Calculated properties

formula; space group; functional; result
Mo5Y; F-43m; DFT (r2SCAN); "cell volume 429.6 Å³; number of formula units Z 4; volume per atom 17.90 Å³"
Mn2ZnSe4; Fd-3m; DFT (r2SCAN); "cell volume 1210 Å³; number of formula units Z 8"
Zn7Hf6; R-3m; DFT (r2SCAN); cell volume (hexagonal axes, 39 atoms) 671.2 Å³
Zn3CdS4; I-42m; Stillinger-Weber (force field); "cell volume 336.0 Å³; number of formula units Z 2"
Zn5Zr4Mg; P4/mmm; DFT (r2SCAN); "cell volume 181.9 Å³; number of atoms in the cell 10; volume per atom 18.19 Å³"
Mg2RuB2; P4/mbm; DFT (r2SCAN); "cell volume 117.4 Å³; number of formula units Z 2; volume per atom 11.74 Å³"
InCu5; P-62m; r2SCAN+D3(BJ)-ATM; "cell volume (6 atoms) 77.21 Å³; volume per atom 12.87 Å³"
Cd3Zn2SSe4; Imm2; Stillinger-Weber (force field); "cell volume 501.2 Å³; number of atoms in the cell 20"
NbTaAl2O8; Pnc2; DFT-PBEsol; "cell volume 240.7 Å³; number of formula units Z 2"
CaPb2B6O12; R-3; r2SCAN+rVV10; "cell volume (hexagonal axes) 731.9 Å³; number of formula units Z 3; volume per atom 11.62 Å³"
Pd2P4S5O7; P1; N12; "cell volume 303.0 Å³; number of atoms in the cell 18; volume per atom 16.83 Å³"
CoTe; I4/m; DFT (r2SCAN); cell volume (16 atoms) 306.8 Å³
Al5PdNiLa; Imm2; DFT-PBEsol; "cell volume 281.0 Å³; number of formula units Z 2; volume per atom 17.56 Å³"
TaZrN2; Pnma; DFT (r2SCAN); cell volume (16 atoms) 183.0 Å³
Sn2ZnK2Se6; P4/ncc; rev-vdW-DF2; cell volume (44 atoms) 1313 Å³
EuLi2GeS4; I-42m; optB86b-vdW; "cell volume 322.1 Å³; number of formula units Z 2"
WC-type VN; P-6m2; optB86b-vdW; "cell volume (2 atoms) 16.99 Å³; volume per atom 8.495 Å³"
ZnNiCaP2; I-4m2; DFT (r2SCAN); "cell volume 163.5 Å³; number of atoms in the cell 10; volume per atom 16.35 Å³"
Mo2FeMgO8; C2/m; PBE+U; "cell volume 676.3 Å³; number of formula units Z 4"
Gd2V2O7; Fd-3m; DFT (r2SCAN); "cell volume (88 atoms) 1024 Å³; volume per atom 11.64 Å³"
wurtzite HgTe; P63mc; DFT (LDA); "cell volume 134.6 Å³; number of formula units Z 2; volume per atom 33.64 Å³"
Pt3Nb5Si8; Pm; DFT (r2SCAN); "cell volume 242.6 Å³; number of atoms in the cell 16"
CuPt-ordered AlGaAs2; R3m; GFN1-xTB (tight binding); "cell volume (hexagonal axes) 273.8 Å³; number of formula units Z 3; volume per atom 22.82 Å³"
FeB; P-6m2; HISS; "cell volume 15.35 Å³; number of formula units Z 1"